Ag3Au3In [Imm2] was studied in r²SCAN, where its cell volume (14 atoms) equals 252.8 Å³.

CaSi2 [I41/amd] was studied in r²SCAN, where its cell volume (Z = 4) equals 245.4 Å³.